| Compound | Space group | System | Functional | Remark | Result |
|---|---|---|---|---|---|
| a-Y2O3 | - | oxygen vacancy, averaged over sites | HSE06 hybrid DFT | this method failed its lab check; a learned potential made the glass | transition level above valence band (-1/-2) 4.78 eV; transition level below conduction band (-1/-2) 0.41 eV |
| SrNi2Sn2 | P4/nmm, no. 129 | - | r2SCAN meta-GGA | - | interband ε2 (0.5 eV) 78; interband ε2 (0.75 eV) 51; interband ε2 (1 eV) 28; interband ε2 (1.25 eV) 19; interband ε2 (1.5 eV) 16; interband ε2 (2 eV) 9.1 |
| Hf2Zr2O | P4/mmm, no. 123 | - | r2SCAN meta-GGA | - | electrons per atom (filled shells, Hf 5d) 2.9; band centre from the Fermi level (filled shells, Hf 5d) -1.52 eV; electrons per atom (filled shells, Zr 4d) 3.0; band centre from the Fermi level (filled shells, Zr 4d) -1.74 eV; electrons per atom (filled shells, O 2p) 4.8; band centre from the Fermi level (filled shells, O 2p) -7.17 eV |
| Zr2RuAl3 | P63/mmc, no. 194 | - | r2SCAN meta-GGA | - | magnetic moment 0.09 μB per atom |
| NdCuSb2 | P4/nmm, no. 129 | - | r2SCAN meta-GGA | - | bulk modulus 74 GPa |
| Li3SbSe4 | P-43m | - | rSCAN | doubtful: it includes the strain energy of another functional's geometry | formation energy -0.84 eV per atom |
| α-Bi5O7I | - | - | r2SCAN+rVV10 | - | formation energy -1.32 eV per atom |
| Sr2Mo2N5 | Pmm2, no. 25 | - | r2SCAN meta-GGA | - | colour CIELAB (L*) 60; colour CIELAB (a*) -4; colour CIELAB (b*) -5; colour CIELAB (C*) 6 |
| Ca3GeN3 | R-3, no. 148 | - | r2SCAN meta-GGA | - | percent change of axes for 1 percent of volume (a) 0.31; percent change of axes for 1 percent of volume (c) 0.38 |
| Ti3SiC2 on Cd2SeTe(001) | - | - | r2SCAN meta-GGA | - | interface energy -1.16 J/m² |
| BaAu2 | P6/mmm, no. 191 | conduction-band electrons | r2SCAN with spin–orbit coupling | The undoped crystal's own electrons and holes change the coefficient by 10 μV/K or more up to 10²¹ per cm³ at 300 K, up to 10²¹ at 600 K and up to 10²¹ at 900 K, and the second set's often at heavier doping and lower temperature too. Those values hang on the overlap, and on giving electrons and holes the same relaxation time. r2SCAN can close a real gap. HSE06 gives these bands no gap | Seebeck coefficient at 900 K (doping 1e+18 per cm³) -17 μV/K; Seebeck coefficient at 900 K (doping 1e+19 per cm³) -17 μV/K; Seebeck coefficient at 900 K (doping 1e+20 per cm³) -17 μV/K; Seebeck coefficient at 900 K (doping 1e+21 per cm³) -16 μV/K |
| ordered Mg0.8Cd0.2S | P3m1, no. 156 | - | r2SCAN meta-GGA | - | refractive indices for light polarised (across c) 2.008; refractive indices for light polarised (along c) 2.019 |